Computed values

Q: What does r2SCAN give for orthorhombic Nb2Mn4Ga3C3 (Cmcm)?
A: The unit cell volume (48 atoms) is 595.7 Å³.

Q: What does RPBE give for SnGeSi6O16 (C2)?
A: The unit cell volume is 731.1 Å³ and the number of atoms in the cell is 48.